Calculated properties

## La3Si (P4_2/n)
PBEsol results
magnetic moment: 0.00 μB/atom

## KNaGdTaO5 (P4/nmm)
r2SCAN results
magnetic moment: 0.78 μB/atom

## UNpZr2N4 (P2/m)
r2SCAN results
magnetic moment: 0.67 μB/atom

## Fe6Ga2Al(100) surface (C2/m), 7.9 Å film
r2SCAN results
remark: doubtful: the cells may differ in a second way, such as a distortion that only some of them made, so their differences needn't come from the stated change
magnetic moment: 1.73 μB/atom

## AgWCl6 (P-1)
r2SCAN+U+rVV10 results
magnetic moment: 0.12 μB/atom

## Ba6Pt2In (C2/m)
r2SCAN results
magnetic moment: 0.07 μB/atom

## V4CdO10 (Amm2), -0.75% uniaxial strain along [001]
HSE06 results
magnetic moment: 0.13 μB/atom

## LiMg2MnO4 (I-4m2)
r2SCAN+U results
magnetic moment: 0.50 μB/atom

## Zr2SiN4 (Pmna)
r2SCAN results
magnetic moment: 0.00 μB/atom

## Y2V2O7 (Fd-3m)
r2SCAN+U results
magnetic moment: 0.18 μB/atom

## VCu2Zn (P4/m)
r2SCAN results
magnetic moment: 0.00 μB/atom

## cesium perbromate (CsBrO4) (I4_1/amd)
r2SCAN+rVV10 results
magnetic moment: 0.00 μB/atom